DFT results

CuAl [P4/mmm] was studied in r2SCAN, where its field gradient Vzz (Cu) equals 1.46 ×10²¹ V/m², its field gradient's asymmetry (Cu) equals 0.00, its quadrupole coupling size (Cu) equals 7.74 MHz, its highest NQR line (Cu) equals 3.87 MHz, its field gradient Vzz (Al) equals 0.37 ×10²¹ V/m² and its field gradient's asymmetry (Al) equals 0.00.

SrRhPdAl$_5$ [Imm2] was studied in r2SCAN, where its field gradient Vzz (Sr) equals 6.77 ×10²¹ V/m², its field gradient's asymmetry (Sr) equals 0.15, its quadrupole coupling size (Sr) equals 49.9 MHz, its highest NQR line (Sr) equals 8.30 MHz, its field gradient Vzz (Pd) equals 1.24 ×10²¹ V/m² and its field gradient's asymmetry (Pd) equals 0.73.

Within r²SCAN+rVV10, KBaGaTe$_3$ [Cmcm] is found to have a field gradient Vzz (K) of 0.83 ×10²¹ V/m², a field gradient's asymmetry (K) of 0.81, a quadrupole coupling size (K) of 1.21 MHz, a highest NQR line (K) of 0.670 MHz, a field gradient Vzz (Ba) of -5.64 ×10²¹ V/m² and a field gradient's asymmetry (Ba) of 0.68.

Within r2SCAN, La2AgAl [P4/mmm] is found to have a field gradient Vzz (La) of -5.65 ×10²¹ V/m², a field gradient's asymmetry (La) of 0.00, a quadrupole coupling size (La) of 28.1 MHz, a highest NQR line (La) of 6.03 MHz, a field gradient Vzz (Al) of -1.76 ×10²¹ V/m² and a field gradient's asymmetry (Al) of 0.00.

RbBaScSi$_3$O$_9$ [P2$_1$/c] was studied in r2SCAN, where its field gradient Vzz (Rb) equals 4.91 ×10²¹ V/m², its field gradient's asymmetry (Rb) equals 0.51, its quadrupole coupling size (Rb) equals 15.9 MHz, its highest NQR line (Rb) equals 8.26 MHz, its field gradient Vzz (Ba) equals 17.5 ×10²¹ V/m² and its field gradient's asymmetry (Ba) equals 0.39.

Within r2SCAN, Zr$_6$Ru$_5$Al$_7$ [P6$_3$/mcm] is found to have a field gradient Vzz (Zr) of 3.69 ×10²¹ V/m², a field gradient's asymmetry (Zr) of 0.47, a quadrupole coupling size (Zr) of 15.7 MHz and a highest NQR line (Zr) of 4.53 MHz.

Within r2SCAN, GdBiCu2O2Se2 [P4mm] is found to have a field gradient Vzz (O) of -4.27 ×10²¹ V/m², a field gradient's asymmetry (O) of 0.82, a quadrupole coupling size (O) of 2.65 MHz and a highest NQR line (O) of 0.721 MHz.

SrMg$_{11}$Cu [C2/m] was studied in r2SCAN, where its field gradient Vzz (Sr) equals 1.02 ×10²¹ V/m², its field gradient's asymmetry (Sr) equals 0.13, its quadrupole coupling size (Sr) equals 7.55 MHz, its highest NQR line (Sr) equals 1.26 MHz, its field gradient Vzz (Cu) equals -0.79 ×10²¹ V/m² and its field gradient's asymmetry (Cu) equals 0.42.

YTa$_2$Ga$_4$ [I4/mmm] was studied in r2SCAN, where its field gradient Vzz (Ga) equals -8.09 ×10²¹ V/m², its field gradient's asymmetry (Ga) equals 0.08, its quadrupole coupling size (Ga) equals 33.5 MHz and its highest NQR line (Ga) equals 16.8 MHz.

Ca3Au4Zn2Sn2 [P-3m1] was studied in r2SCAN, where its field gradient Vzz (Zn) equals 7.86 ×10²¹ V/m², its field gradient's asymmetry (Zn) equals 0.00, its quadrupole coupling size (Zn) equals 23.2 MHz, its highest NQR line (Zn) equals 6.96 MHz, its field gradient Vzz (Sn) equals 13.8 ×10²¹ V/m² and its field gradient's asymmetry (Sn) equals 0.00.

Within r²SCAN+rVV10, C$_{11}$H$_9$NO$_2$ [P$\bar{1}$] is found to have a field gradient Vzz (N) of -9.08 ×10²¹ V/m², a field gradient's asymmetry (N) of 0.28, a quadrupole coupling size (N) of 4.49 MHz and a highest NQR line (N) of 3.68 MHz.

Within r2SCAN, La$_{21}$Cr$_8$C$_{12}$Sb$_7$ [Fm$\bar{3}$m] is found to have a field gradient Vzz (Cr) of 5.48 ×10²¹ V/m², a field gradient's asymmetry (Cr) of 0.00, a quadrupole coupling size (Cr) of 19.9 MHz, a highest NQR line (Cr) of 9.94 MHz, a field gradient Vzz (C) of 1.43 ×10²¹ V/m² and a field gradient's asymmetry (C) of 0.58.

BaP [C2/m] was studied in r²SCAN+rVV10, where its field gradient Vzz (Ba) equals 5.32 ×10²¹ V/m², its field gradient's asymmetry (Ba) equals 0.47, its quadrupole coupling size (Ba) equals 30.3 MHz, its highest NQR line (Ba) equals 15.7 MHz, its field gradient Vzz (P) equals 10.3 ×10²¹ V/m² and its field gradient's asymmetry (P) equals 0.04.

Mg$_2$Co$_3$Si [P6$_3$/mmc] was studied in r2SCAN, where its field gradient Vzz (Mg) equals -0.87 ×10²¹ V/m², its field gradient's asymmetry (Mg) equals 0.00, its quadrupole coupling size (Mg) equals 4.20 MHz, its highest NQR line (Mg) equals 1.26 MHz, its field gradient Vzz (Co) equals -1.59 ×10²¹ V/m² and its field gradient's asymmetry (Co) equals 0.72.

Within r2SCAN, CuInSb$_2$S$_5$ [Cmc2$_1$] is found to have a field gradient Vzz (Cu) of -1.77 ×10²¹ V/m², a field gradient's asymmetry (Cu) of 0.50, a quadrupole coupling size (Cu) of 9.43 MHz, a highest NQR line (Cu) of 4.91 MHz, a field gradient Vzz (In) of 11.7 ×10²¹ V/m² and a field gradient's asymmetry (In) of 0.46.

Rb$_2$CeSnS$_4$ [P2/m] was studied in r²SCAN+rVV10, where its field gradient Vzz (Sn) equals 1.25 ×10²¹ V/m² and its field gradient's asymmetry (Sn) equals 0.68.